First-principles data

Compound	Symmetry	System	Functional	Result
monoclinic Cu3In2GaSe6	C2, monoclinic	Rh_Cu	the study of a defect (r²SCAN, against HSE06's band edges)	E_form (mid-gap Fermi level, growth conditions favoring the defect) 1.56 eV
monoclinic Cs2SiSe3	C2/m, monoclinic	H_i	the study of a defect (r²SCAN+rVV10, against HSE06's band edges)	E_form (mid-gap Fermi level, growth conditions favoring the defect) 1.27 eV; E_f(H_i⁺, E_F = E_VBM) 0.29 eV
RbGaO2	Pbca	Zn on Ga's site	the study of a defect (r²SCAN, against HSE06's band edges, with one trapped carrier's self-interaction removed)	E_form (mid-gap Fermi level, growth conditions favoring the defect) 0.44 eV
trigonal Ge2As2Se5	P-3m1, trigonal	As-site vanadium	the study of a defect (r²SCAN+rVV10, against HSE06's band edges)	E_form (mid-gap Fermi level, growth conditions favoring the defect) -0.16 eV; formation energy of the defect on its preferred site (Fermi level at midgap, most favourable chemical potentials) -0.16 eV
hexagonal Zn2Ti3O8	P63mc, hexagonal	In_Ti	the study of a defect (r²SCAN, against HSE06's band edges, with one trapped carrier's self-interaction removed)	E_form (mid-gap Fermi level, growth conditions favoring the defect) 1.09 eV
Cu4TiSe4	I-42m	As on Se's site	the study of a defect (r²SCAN, against HSE06's band edges)	E_form (mid-gap Fermi level, growth conditions favoring the defect) 0.58 eV